Calculated properties

crystal & space group & method & result & expt. \\
\hline
Zr3Co2Ru & P4/mmm & r²SCAN & E$_{hull}$ 6 meV per atom; E$_{coh}$ 5.92 eV per atom; electronic density of states at the Fermi level N(E$_F$) 0.46 per eV per atom; band-structure Sommerfeld coefficient γ$_{band}$ 6.48 mJ/(mol K²); ρ 8.11 g/cc & - \\
Sr$_2$Ag$_6$In & P-3m1 & r²SCAN & E$_{hull}$ 37 meV per atom; E$_{coh}$ 2.81 eV per atom; electronic density of states at the Fermi level N(E$_F$) 0.42 per eV per atom; band-structure Sommerfeld coefficient γ$_{band}$ 9.00 mJ/(mol K²); ρ 7.46 g/cc & - \\
Sr$_3$Pd$_7$Si$_2$ & R-3m & r²SCAN & E$_{hull}$ 5 meV per atom; E$_{coh}$ 4.37 eV per atom; electronic density of states at the Fermi level N(E$_F$) 0.39 per eV per atom; band-structure Sommerfeld coefficient γ$_{band}$ 11.0 mJ/(mol K²); ρ 7.62 g/cc & - \\
VFePt2 & P4/mmm & r²SCAN & E$_{hull}$ 11 meV per atom; E$_{coh}$ 5.71 eV per atom; electronic density of states at the Fermi level N(E$_F$) 0.41 per eV per atom; band-structure Sommerfeld coefficient γ$_{band}$ 3.88 mJ/(mol K²); ρ 14.6 g/cc; formation energy per atom including spin-orbit coupling -0.527 eV per atom & - \\
Ca$_2$CuAu$_2$ & Immm & r²SCAN & E$_{hull}$ 82 meV per atom; E$_{coh}$ 3.58 eV per atom; electronic density of states at the Fermi level N(E$_F$) 0.39 per eV per atom; band-structure Sommerfeld coefficient γ$_{band}$ 4.60 mJ/(mol K²); ρ 8.05 g/cc; formation energy per atom including spin-orbit coupling -0.611 eV per atom & - \\
Ac$_2$RhSi$_3$ & Fmmm & r²SCAN & E$_{hull}$ 7 meV per atom; E$_{coh}$ 5.31 eV per atom; electronic density of states at the Fermi level N(E$_F$) 0.28 per eV per atom; band-structure Sommerfeld coefficient γ$_{band}$ 4.02 mJ/(mol K²); ρ 7.55 g/cc; formation energy per atom including spin-orbit coupling -0.895 eV per atom & - \\
HfTi6Sn4 & R-3m & r²SCAN & E$_{hull}$ 14 meV per atom; E$_{coh}$ 4.71 eV per atom; electronic density of states at the Fermi level N(E$_F$) 0.60 per eV per atom; band-structure Sommerfeld coefficient γ$_{band}$ 15.5 mJ/(mol K²); ρ 7.33 g/cc; formation energy per atom including spin-orbit coupling -0.395 eV per atom & - \\
Co$_7$Ni$_5$ & Pmm2 & r²SCAN & E$_{hull}$ 36 meV per atom; E$_{coh}$ 4.68 eV per atom; electronic density of states at the Fermi level N(E$_F$) 0.97 per eV per atom; band-structure Sommerfeld coefficient γ$_{band}$ 27.5 mJ/(mol K²); ρ 9.19 g/cc & - \\
CePdIn$_4$ & Cmcm & r²SCAN & E$_{hull}$ 0.0 meV per atom; E$_{coh}$ 3.54 eV per atom; electronic density of states at the Fermi level N(E$_F$) 0.36 per eV per atom; band-structure Sommerfeld coefficient γ$_{band}$ 5.10 mJ/(mol K²); ρ 8.21 g/cc & - \\
Nb$_2$BN & Cmcm & r²SCAN & E$_{hull}$ 33 meV per atom; E$_{coh}$ 7.02 eV per atom; electronic density of states at the Fermi level N(E$_F$) 0.26 per eV per atom; band-structure Sommerfeld coefficient γ$_{band}$ 2.40 mJ/(mol K²); ρ 7.92 g/cc & density = 7.85 g/cm³ (orthorhombic, powder, X-ray density, nitrogen-deficient Nb2BN(1-x), X-ray diffraction) \\
Sc$_2$MgSi$_2$ & P4/mbm & r²SCAN & E$_{hull}$ 0.0 meV per atom; E$_{coh}$ 4.53 eV per atom; electronic density of states at the Fermi level N(E$_F$) 0.31 per eV per atom; band-structure Sommerfeld coefficient γ$_{band}$ 3.60 mJ/(mol K²); ρ 3.04 g/cc & - \\
LaAuAsO & P4/nmm & r²SCAN & E$_{hull}$ 89 meV per atom; E$_{coh}$ 5.10 eV per atom; electronic density of states at the Fermi level N(E$_F$) 0.61 per eV per atom; band-structure Sommerfeld coefficient γ$_{band}$ 5.72 mJ/(mol K²); ρ 9.08 g/cc; formation energy per atom including spin-orbit coupling -1.840 eV per atom & - \\
Mg$_5$Zn$_4$Al$_4$ & I4/m & r²SCAN & E$_{hull}$ 54 meV per atom; E$_{coh}$ 2.25 eV per atom; electronic density of states at the Fermi level N(E$_F$) 0.35 per eV per atom; band-structure Sommerfeld coefficient γ$_{band}$ 10.7 mJ/(mol K²); ρ 3.47 g/cc & - \\
W3Ga & Pm-3n & r²SCAN & E$_{hull}$ 71 meV per atom; E$_{coh}$ 6.64 eV per atom; electronic density of states at the Fermi level N(E$_F$) 0.36 per eV per atom; band-structure Sommerfeld coefficient γ$_{band}$ 3.44 mJ/(mol K²); ρ 16.85 g/cc; formation energy per atom including spin-orbit coupling 0.061 eV per atom & - \\
YCo4Al & P-6m2 & r²SCAN & E$_{hull}$ 76 meV per atom; E$_{coh}$ 4.63 eV per atom; electronic density of states at the Fermi level N(E$_F$) 0.60 per eV per atom; band-structure Sommerfeld coefficient γ$_{band}$ 8.52 mJ/(mol K²); ρ 6.83 g/cc & - \\
FrZn$_2$F$_6$ & P-31m & r²SCAN & E$_{hull}$ 21 meV per atom; electronic density of states at the Fermi level N(E$_F$) 0.48 per eV per atom; band-structure Sommerfeld coefficient γ$_{band}$ 10.17 mJ/(mol K²); ρ 4.74 g/cc; formation energy per atom including spin-orbit coupling -2.397 eV per atom & - \\
La2ScAu4Al3 & P-4m2 & r²SCAN & E$_{hull}$ 42 meV per atom; E$_{coh}$ 4.44 eV per atom; electronic density of states at the Fermi level N(E$_F$) 0.60 per eV per atom; band-structure Sommerfeld coefficient γ$_{band}$ 14.1 mJ/(mol K²); ρ 9.11 g/cc; formation energy per atom including spin-orbit coupling -0.837 eV per atom & - \\
La2WCrC3 & Cm & r²SCAN & E$_{hull}$ 56 meV per atom; E$_{coh}$ 6.22 eV per atom; electronic density of states at the Fermi level N(E$_F$) 0.45 per eV per atom; band-structure Sommerfeld coefficient γ$_{band}$ 7.42 mJ/(mol K²); ρ 8.15 g/cc; formation energy per atom including spin-orbit coupling -0.191 eV per atom & - \\
YInBi$_2$ & P4/mmm & r2SCAN+rVV10 & E$_{hull}$ 150 meV per atom; E$_{coh}$ 3.46 eV per atom; electronic density of states at the Fermi level N(E$_F$) 0.56 per eV per atom; band-structure Sommerfeld coefficient γ$_{band}$ 5.28 mJ/(mol K²); ρ 9.26 g/cc; formation energy per atom including spin-orbit coupling -0.433 eV per atom & - \\
ScMnSn & P-62m & r²SCAN & E$_{hull}$ 8 meV per atom; E$_{coh}$ 3.97 eV per atom; electronic density of states at the Fermi level N(E$_F$) 0.66 per eV per atom; band-structure Sommerfeld coefficient γ$_{band}$ 4.62 mJ/(mol K²); ρ 5.89 g/cc; formation energy per atom including spin-orbit coupling -0.467 eV per atom & - \\
SrMnSb2 & P4/nmm & r2SCAN+rVV10 & E$_{hull}$ 0.0 meV per atom; E$_{coh}$ 3.51 eV per atom; electronic density of states at the Fermi level N(E$_F$) 0.15 per eV per atom; band-structure Sommerfeld coefficient γ$_{band}$ 1.40 mJ/(mol K²); ρ 5.75 g/cc; formation energy per atom including spin-orbit coupling -0.762 eV per atom & - \\
CuAuAl$_2$ & Pmm2 & r²SCAN & E$_{hull}$ 135 meV per atom; E$_{coh}$ 3.87 eV per atom; electronic density of states at the Fermi level N(E$_F$) 0.25 per eV per atom; band-structure Sommerfeld coefficient γ$_{band}$ 2.32 mJ/(mol K²); ρ 8.78 g/cc; formation energy per atom including spin-orbit coupling -0.260 eV per atom & - \\
Mn$_3$Al & Fm-3m & r²SCAN & E$_{hull}$ 26 meV per atom; E$_{coh}$ 3.48 eV per atom; electronic density of states at the Fermi level N(E$_F$) 0.70 per eV per atom; band-structure Sommerfeld coefficient γ$_{band}$ 6.60 mJ/(mol K²); ρ 5.42 g/cc & - \\
CaCu5-type ThIr$_5$ & - & r²SCAN & E$_{hull}$ 30 meV per atom; E$_{coh}$ 7.39 eV per atom; electronic density of states at the Fermi level N(E$_F$) 0.99 per eV per atom; band-structure Sommerfeld coefficient γ$_{band}$ 14.04 mJ/(mol K²); ρ 18.75 g/cc; formation energy per atom including spin-orbit coupling -0.479 eV per atom & - \\
La$_2$Ru$_3$Ir & R-3m & r²SCAN & E$_{hull}$ 57 meV per atom; E$_{coh}$ 5.94 eV per atom; electronic density of states at the Fermi level N(E$_F$) 0.96 per eV per atom; band-structure Sommerfeld coefficient γ$_{band}$ 13.62 mJ/(mol K²); ρ 11.32 g/cc; formation energy per atom including spin-orbit coupling -0.295 eV per atom & - \\
Ca$_2$LaZn$_4$Si$_4$ & Immm & r²SCAN & E$_{hull}$ 14 meV per atom; E$_{coh}$ 3.47 eV per atom; electronic density of states at the Fermi level N(E$_F$) 0.38 per eV per atom; band-structure Sommerfeld coefficient γ$_{band}$ 9.9 mJ/(mol K²); ρ 4.49 g/cc & - \\
Ce2UTaN4 & P2/m & r²SCAN & E$_{hull}$ 33 meV per atom; E$_{coh}$ 6.64 eV per atom; electronic density of states at the Fermi level N(E$_F$) 0.67 per eV per atom; band-structure Sommerfeld coefficient γ$_{band}$ 12.64 mJ/(mol K²); ρ 11.28 g/cc; formation energy per atom including spin-orbit coupling -1.590 eV per atom & - \\
Pd$_3$Bi & P6$_3$/mmc & r²SCAN & E$_{hull}$ 28 meV per atom; E$_{coh}$ 3.86 eV per atom; electronic density of states at the Fermi level N(E$_F$) 0.68 per eV per atom; band-structure Sommerfeld coefficient γ$_{band}$ 6.40 mJ/(mol K²); ρ 12.7 g/cc; formation energy per atom including spin-orbit coupling -0.155 eV per atom & - \\
Mg$_2$CuGa & Cmcm & r²SCAN & E$_{hull}$ 54 meV per atom; E$_{coh}$ 2.68 eV per atom; electronic density of states at the Fermi level N(E$_F$) 0.31 per eV per atom; band-structure Sommerfeld coefficient γ$_{band}$ 2.88 mJ/(mol K²); ρ 4.39 g/cc & - \\
U$_2$NpHfN$_4$ & P2/m & r²SCAN & E$_{hull}$ 20 meV per atom; E$_{coh}$ 6.75 eV per atom; electronic density of states at the Fermi level N(E$_F$) 0.64 per eV per atom; band-structure Sommerfeld coefficient γ$_{band}$ 12.00 mJ/(mol K²); ρ 14.14 g/cc; formation energy per atom including spin-orbit coupling -1.671 eV per atom & - \\
RhIrZn$_4$Si$_2$ & P-6m2 & r²SCAN & E$_{hull}$ 2 meV per atom; E$_{coh}$ 3.91 eV per atom; electronic density of states at the Fermi level N(E$_F$) 0.16 per eV per atom; band-structure Sommerfeld coefficient γ$_{band}$ 3.04 mJ/(mol K²); ρ 8.74 g/cc; formation energy per atom including spin-orbit coupling -0.435 eV per atom & - \\
AcPtSn$_2$ & Cmcm & r²SCAN & E$_{hull}$ 0.0 meV per atom; E$_{coh}$ 4.87 eV per atom; electronic density of states at the Fermi level N(E$_F$) 0.38 per eV per atom; band-structure Sommerfeld coefficient γ$_{band}$ 3.60 mJ/(mol K²); ρ 10.31 g/cc; formation energy per atom including spin-orbit coupling -0.926 eV per atom & - \\